DFT results

- CrMgAgF6 in P-31c, at a temperature of 600 K: r2SCAN+U lattice thermal conductivity 1.3 W/(m K), isotopically pure lattice thermal conductivity 1.3 W/(m K), lattice thermal conductivity in 100 nm grains 1.2 W/(m K), lattice thermal diffusivity 0.44 mm²/s, isochoric heat capacity 2.92 MJ/(m³ K), heat capacity weighted anharmonic linewidth percent of frequency 6.8
- C10H12N8S2Zn in C2/c: r2SCAN+rVV10 nearest neighbours (C–H) 1.08 Å, nearest neighbours (C–N) 1.18 Å, nearest neighbours (C–S) 1.61 Å, nearest neighbours (Zn–N) 1.90 Å
- GaCuY2 in P4/mmm: r²SCAN states at the Fermi level 0.61 per eV per atom
- In4N2PSb in P3m1, under biaxial strain of -3% in the (0001) plane: LDA (remark: doubtful) energy relative to the unstrained cell 14.61 meV/atom
- Rh3CeB2 in P6/mmm: r²SCAN electrons per atom (filled shells, B 2p) 2.3, band centre from the Fermi level (filled shells, B 2p) -4.30 eV
- LiK2As in R3m: PBEsol mean electron effective mass 0.11 m_e
- ZnRh4B3 in Pmmm: r²SCAN plasma frequency 4.80 eV, rms Fermi velocity 6.01 ×10⁵ m/s, resistivity times mean free path 13.5 ×10⁻¹⁶ Ω m², lowest plasma frequency 3.56 eV, highest plasma frequency 5.65 eV, resistivity times mean free path along best axis 9.60 ×10⁻¹⁶ Ω m²
- Ga8Rh3Y3 in Immm: r²SCAN highest phonon energy 32 meV
- Bi3FeO7 in P21: r2SCAN+U and PBEsol+U elastic constant (C46) -4.0 GPa
- thallium bismuth telluride (TlBiTe2) in R-3m: HSE06 + SOC undoped carriers of each sign (300 K) 1.2e+18 per cm³, undoped carriers of each sign (600 K) 7.7e+18 per cm³, undoped carriers of each sign (900 K) 2.4e+19 per cm³
- V2Mg2SrO8 in I4_1cd: r²SCAN (remark: signs depend on the cell's orientation) piezoelectric strain coefficient (d15) -4.5 pC/N, piezoelectric strain coefficient (d31) -0.1 pC/N, piezoelectric strain coefficient (d33) -4.1 pC/N
- zirconium disulfide (ZrS2) in R-3m, under biaxial strain of -1% in the (0001) plane: rVV10 lowest optical phonon at the zone centre (negative if imaginary) 19.80 cm⁻¹
- TaN(10-10) [P-6m2] on CoO(100): r2SCAN+rVV10 with HSE06 band edges (remark: this method failed a lab check: a barrier's change between two metals on one substrate) electron barrier 1.88 eV, hole barrier 1.74 eV
- K2HgCl4·H2O in Pbam, (101) surface, ending in K over KH: r²SCAN surface energy 0.15 J/m2
- Cd3O2S in Cc, (010) surface, 17.0 Å film: HSE06 surface ionization energy 6.56 eV
- GaHgCuIr in I-4m2: r²SCAN density 14.35 g/cm³, mean distance to the nearest neighbour 2.777 Å, lattice constant a 3.948 Å, lattice constant c 7.813 Å, mean distance from the Hg site to its 12 nearest neighbours 2.782 Å
- CdHgTe2 in Pmn2_1, interstitial tellurium (Te_i): r2SCAN+rVV10 with HSE06 band edges (remark: further charges may be stable) transition level above valence band (+2/0) 0.19 eV, transition level below conduction band (+2/0) 0.53 eV
- In2SbP in I-42d: HSE06 + SOC undoped Seebeck coefficient (600 K) -448 μV/K, undoped Seebeck coefficient (900 K) -293 μV/K
- Ga3CuTi5 in P6_3/mcm: r²SCAN formation energy -0.41 eV/atom
- Ga2SrBa8 in C2/m: r²SCAN bulk modulus 11 GPa
- KV2IO8 in C2/m: r²SCAN energy above hull 78 meV/atom, cohesive energy 4.64 eV/atom, density 3.30 g/cm³, formation energy with spin-orbit coupling -1.785 eV/atom
- ZnIn2SnAs4 in I-42m, at 300 K: r2SCAN+rVV10 lattice thermal conductivity (a) 17 W/(m K), lattice thermal conductivity (b) 17 W/(m K), lattice thermal conductivity (c) 17 W/(m K)
- In2La5Ge2 in Cmce: r²SCAN field gradient Vzz (In) 10.8 ×10²¹ V/m², field gradient's asymmetry (In) 0.33, quadrupole coupling size (In) 201 MHz, highest NQR line (In) 33.2 MHz, field gradient Vzz (Ge) 9.03 ×10²¹ V/m², field gradient's asymmetry (Ge) 0.10
- AgCaPO4 in I-4: PBEsol (remark: without LO-TO splitting) highest zone-center phonon frequency 985 cm-1
- InRh4Ti3 in R-3m: r²SCAN formation energy -0.79 eV/atom
- TiNbSe4 in Cmmm: OFR2 density of states within about 0.2 eV of the Fermi level 0.548 states/eV per atom
- ZnNi4Ti in F-43m: r²SCAN formation energy -0.29 eV/atom
- Al2Pt3Sr in P6/mmm: HSE06 + SOC undoped carriers of each sign (300 K) 7.2e+21 per cm³, undoped carriers of each sign (600 K) 7.3e+21 per cm³, undoped carriers of each sign (900 K) 7.4e+21 per cm³
- TiRh3–AlGaN2(0001) interface: r2SCAN with HSE06 band edges (remark: this method failed its lab check) electron barrier 2.31 eV, hole barrier 1.87 eV
- SnHfCuS3 in Pmma: r2SCAN+rVV10 plasma frequency 3.03 eV, rms Fermi velocity 5.97 ×10⁵ m/s, resistivity times mean free path 37.7 ×10⁻¹⁶ Ω m², lowest plasma frequency 1.02 eV, highest plasma frequency 5.04 eV, resistivity times mean free path along best axis 15.0 ×10⁻¹⁶ Ω m²
- AlPt2Sc3 in Immm, under biaxial strain of -3% in the (001) plane: r²SCAN density of states within about 0.2 eV of the Fermi level 0.577 states/eV per atom, energy relative to the unstrained cell 19.16 meV/atom, mean in-plane stress, positive in tension -5.752 GPa
- Pb2CaTeO6 in P2_1/c: r2SCAN + SOC valence spin splitting 0.00 meV, valence spin splitting coefficient α 0.00 eV Å, conduction spin splitting 0.00 meV, conduction spin splitting coefficient α 0.00 eV Å